Calculated properties

Task: estimate the r2SCAN+rVV10 result for Sb2TeSe5 [Cmcm] (remark: has imaginary modes).
Answer: phonon ω_min (imaginary modes negative) -81 cm^-1